Simulation summary

Q: What does r2SCAN+rVV10 give for La₄SbTe₂S (space group P2/m)?
A: The S NQCC (absolute value) is 1.01 MHz and the maximum sulfur nuclear quadrupole resonance (NQR) frequency is 0.507 MHz.

Q: What does r2SCAN + spin-orbit coupling give for hole-type charge carriers in Sr₃Al₂Si₂ (space group Immm) (remark: The undoped crystal's own electrons and holes change the coefficient by 10 μV/K or more up to 10²¹ per cm³ at 300 K, up to 10²¹ at 600 K and up to 10²¹ at 900 K, and the second set's often at heavier doping and lower temperature too. Those values, of which some even have their sign reversed, hang on the overlap, and on giving electrons and holes the same relaxation time. r2SCAN can close a real gap. HSE06 gives these bands no gap)?
A: The absolute Seebeck coefficient S(T = 900 K) at doping level N = 1e+18 cm⁻³ is -9 uV/K, the absolute Seebeck coefficient S(T = 900 K) at doping level N = 1e+19 cm⁻³ is -9 uV/K, the absolute Seebeck coefficient S(T = 900 K) at doping level N = 1e+20 cm⁻³ is -9 uV/K and the absolute Seebeck coefficient S(T = 900 K) at doping level N = 1e+21 cm⁻³ is -12 uV/K.

Q: What does r²SCAN give for Y₂ZnPtO₆ (space group P2₁/c)?
A: The binding energy per atom relative to free atoms (SOC included) is 5.68 eV atom⁻¹.

Task: estimate the r²SCAN result for Sr₂Cu₃O₄Br₂ (space group I4/mmm) (at a temperature of 300 K).
Answer: third-order anharmonic force in classically sampled thermal configurations as a percent of the harmonic force 20, 4ph percentage of the scattering rate of heat-carrying modes 10 and coherences' conductivity κC as a percentage of total lattice thermal conductivity 7

Task: estimate the r²SCAN result for Ca₂CuO₂F₂ (space group I4/mmm).
Answer: dNN(Cu–O) 1.92 Å and dNN(Ca–F) 2.35 Å

Q: What does r²SCAN give for zinc-blende BePo (space group F-43m) (at 600 K)?
A: The κph is 19 W/m·K, the lattice thermal conductivity without isotope scattering is 19 W/m·K, the phonon thermal conductivity for a grain size of 100 nm is 9.7 W/m·K, the lattice thermal diffusivity αL is 12 mm²/s, the volumetric specific heat at constant volume is 1.57 MJ/(m³ K) and the heat-capacity-weighted anharmonic linewidth (% of frequency) is 1.7.

Task: estimate the r²SCAN result for NaBaBO₃ (space group C2/m) (at a temperature of 300 K).
Answer: frequency below which phonons contribute 50% of κL 56 1/cm and frequency below which phonons contribute 90% of κL 228 1/cm

Q: What does r2SCAN+rVV10 give for chalcopyrite CuAlTe₂?
A: The rate of change of the top mode's frequency with pressure is 6.5 cm-1/GPa, the mode gamma of the highest-energy phonon is 1.18, the smallest Gruneisen parameter of phonon modes at 50 cm-1 and above is -1.2 and the incompressibility is 59 GPa.

Q: What does r²SCAN give for Pd₃RhCo₆ (space group Amm2) (remark: doubtful: it includes the strain energy of another functional's geometry)?
A: The mixing enthalpy with respect to I4/mmm Rh₂Co₃ and I4/mmm Pd₂Co₃ is 8.874 meV atom⁻¹.

Q: What does HSE06 give for Hg₅At₂ (space group C2/m)?
A: The theoretical lowest direct bandgap is 0.79 eV, the theoretical Eg (with SOC) is 0.21 eV and the theoretical direct gap Eg,dir with spin-orbit coupling included is 0.55 eV.

Task: estimate the r²SCAN result for Fe₂Al (space group Cmcm).
Answer: logarithmic volume derivative of the magnetic moment 0.69 and incompressibility K 146 GPa

Task: estimate the r²SCAN result for CaLa₂Ir₂ (space group P4/mbm).
Answer: plasma frequency ωp 1.84 eV, r.m.s. Fermi speed 3.10 ×10⁵ m/s, product of resistivity and mean free path 51.2 ×10⁻¹⁶ Ω m², minimum plasma frequency 1.72 eV, ωp,max 1.90 eV and product of resistivity and electron mean free path along the most favourable axis 50.4 ×10⁻¹⁶ Ω m²

Q: What does r²SCAN give for La2Pd2SiP (space group P-6m2)?
A: The La-5d N(EF) per eV per La atom is 0.34, the La-4f N(EF) per eV per La atom is 0.054, the Pd-4d N(EF) per eV per Pd atom is 0.23, the Si-3p N(EF) per eV per Si atom is 0.65 and the P-3p N(EF) per eV per P atom is 0.24.

Q: What does HSE06 give for a Hf_Al-V_Al pair in theta-Al₂O₃ (remark: v_Al(-3) may not be converged)?
A: The binding energy (energy released on pairing) for Hf_Al (q = +1) + V_Al (q = -3) -> (Hf_Al-V_Al) (q = -2) is 1.65 eV.

Task: estimate the HSE06 result for Ag₃TlZrS₄ (space group P-43m) (-1% biaxial strain parallel to (001)).
Answer: theoretical band gap Eg 2.86 eV

Task: estimate the r²SCAN result for CaB₆ (space group Pm-3m).
Answer: L* 62, redness (a*) -1, CIELAB b* -7 and C* (CIELAB color) 7

Q: What does r2SCAN+U give for infinite-layer LaNiO₂?
A: The phonon free energy at 50 K is 46 meV atom⁻¹, the phonon free energy at 100 K is 44 meV atom⁻¹, the phonon free energy at 200 K is 30 meV atom⁻¹, the phonon free energy at 298 K is 7 meV atom⁻¹, the phonon free energy at 600 K is -103 meV atom⁻¹ and the phonon free energy at 1000 K is -307 meV atom⁻¹.

Q: What does HSE06 give for Sc₇Ga₃N₂ (space group Cmmm)?
A: The DOS near EF (about ±0.4 eV) is 0.327 states/eV per atom.

Task: estimate the HSE06+D3(BJ) result for Bi₄Se₄IBr₃ (space group Cm).
Answer: electron band mass 0.26 m_e

Task: estimate the HSE06 result for NaLi2NpS4 (space group I-4m2).
Answer: theoretical lowest direct bandgap 1.66 eV

Q: What does r²SCAN give for CuNiRhS₄ (space group Imma)?
A: The elastic constant C44 is 49.7 GPa, the elastic constant C55 is 49.1 GPa and the elastic constant C66 is 42.4 GPa.

Task: estimate the HSE06 result for Y₃Te₂ (space group R-3m).
Answer: maximum absolute local magnetic moment on Y (atomic-sphere integration) 0.12 μB

Measurements on BeAl2O4 (Pnma) find a shear modulus of 160 GPa (chrysoberyl, single crystal, 298 K, isotropic average), a Young's modulus of 446 GPa and a Poisson's ratio of 0.3.
Q: What does LAK give for BeAl2O4 (space group Pnma)?
A: The isotropic shear modulus is 166 GPa, the Young's modulus (isotropic average) is 403 GPa, the ν_iso is 0.215, the elastic stiffness c11 is 448 GPa, the elastic stiffness c12 is 124 GPa and the elastic stiffness c13 is 106 GPa.

Q: What does HSEsol give for SnGe (space group P6₃mc) (-1% uniaxial strain parallel to [0001])?
A: The DOS near EF (about ±0.2 eV) is 0.012 states/eV per atom.